InS in P6$_3$/mmc was studied in DFT (r2SCAN), where its volume of the unit cell equals 220.1 Å³ and its number of formula units Z equals 4.